Simulation summary

When a-Ge0.49Sb0.18Se0.33 is calculated with r2SCAN+rVV10 (remark: a learned potential made the glass; this method failed its lab check; its conductivities tend to be low), the thermal conductivity at 300 K from Allen-Feldman theory is 0.204 W/m·K and the thermal diffusivity a (T = 300 K) is 0.139 mm²/s. When amorphous Ta74Bi14Ti12 oxide is calculated with r2SCAN+rVV10 (remark: a learned potential made the glass; this method failed its lab check; its conductivities tend to be low), the thermal conductivity at 300 K from Allen-Feldman theory is 0.686 W/m·K and the thermal diffusivity a (T = 300 K) is 0.307 mm²/s. We ran r2SCAN+rVV10 on a-Hf0.59La0.41O1.795 (remark: a learned potential made the glass; this method failed its lab check; its conductivities tend to be low) and found that its thermal conductivity at 300 K from Allen-Feldman theory is 0.773 W/m·K and its thermal diffusivity a (T = 300 K) is 0.331 mm²/s. When a-As0.05Te0.09Se0.86 is calculated with r2SCAN+rVV10 (remark: a learned potential made the glass; this method failed its lab check; its conductivities tend to be low), the thermal conductivity at 300 K from Allen-Feldman theory is 0.135 W/m·K and the thermal diffusivity a (T = 300 K) is 0.107 mm²/s. We ran r2SCAN+rVV10 on a-Zn0.59Si0.21W0.2O1.61 (remark: a learned potential made the glass; this method failed its lab check; its conductivities tend to be low) and found that its thermal conductivity at 300 K from Allen-Feldman theory is 0.587 W/m·K and its thermal diffusivity a (T = 300 K) is 0.255 mm²/s. We ran r2SCAN+rVV10 on a-Ge0.16Sb0.21Se0.4S0.23 (remark: a learned potential made the glass; this method failed its lab check; its conductivities tend to be low) and found that its thermal conductivity at 300 K from Allen-Feldman theory is 0.153 W/m·K and its thermal diffusivity a (T = 300 K) is 0.117 mm²/s. When a-In0.18Te0.7Se0.12 is calculated with r2SCAN+rVV10 (remark: a learned potential made the glass; this method failed its lab check; its conductivities tend to be low), the thermal conductivity at 300 K from Allen-Feldman theory is 0.142 W/m·K and the thermal diffusivity a (T = 300 K) is 0.121 mm²/s. We ran r2SCAN+rVV10 on a-Al0.8B0.2O1.5 (remark: a learned potential made the glass; this method failed its lab check; its conductivities tend to be low) and found that its thermal conductivity at 300 K from Allen-Feldman theory is 1.36 W/m·K and its thermal diffusivity a (T = 300 K) is 0.563 mm²/s.